Calculated properties

YNbB3 in P21/m; r2SCAN; L* value 76; a* coordinate in CIELAB color space -1; b* value 7; chroma C* 7
tetragonal HfTi2Ag in P4/mmm; r2SCAN; L* value 82; a* coordinate in CIELAB color space 1; b* value 7; chroma C* 7